Compound & Space group & Method & Result \\
\hline
PtTiCaSrO$_6$ & I$\bar{4}$, no. 82 & MACE-MPA-0 (machine-learned potential) & cell volume (20 atoms) 243.5 Å³ \\
ZnYSn2 & I4/mmm & PET-OMat-S (machine-learned potential) & unit cell volume (Z = 2) 188.7 Å³ \\
V2MoCr & Fm-3m & LDA & volume of the unit cell 202.2 Å³; number of formula units Z 4; volume per atom 12.64 Å³ \\
SrSc4Zn5 & P4/mmm & SevenNet-0 (machine-learned potential) & conventional cell volume 209.1 Å³; number of atoms in the cell 10 \\
MnTl$_3$K$_3$Br$_8$ & R$\bar{3}$m, no. 166 & r2SCAN+U+rVV10 & volume of the conventional unit cell (hexagonal axes) 1645 Å³; number of atoms in the cell 45 \\
Pd$_2$CaSi$_2$ & I4/mmm, no. 139 & SevenNet-0 (machine-learned potential) & unit cell volume 177.4 Å³; number of atoms in the cell 10; volume per atom 17.74 Å³ \\
GaInSb$_2$ & R3m, no. 160 & HSE06 & unit cell volume (hexagonal axes, 24 atoms) 768.1 Å³ \\
TaScN$_2$O & Fmm2, no. 42 & LDA & conventional cell volume 485.4 Å³; number of atoms in the cell 40; volume per atom 12.13 Å³ \\
MoScO$_4$ & P2/c, no. 13 & r2SCAN+U & cell volume 135.1 Å³; number of formula units Z 2; volume per atom 11.26 Å³ \\
olivine ZnTm$_2$S$_4$ & - & rev-vdW-DF2 & volume of the unit cell (Z = 4) 642.9 Å³ \\
Zn5Fe5GaGeS16 & P1 & r2SCAN & cell volume V (Z = 1) 598.6 Å³ \\
SnNi$_2$Pd & Fm$\bar{3}$m, no. 225 & PET-OMat-S (machine-learned potential) & cell volume V (Z = 4) 226.3 Å³ \\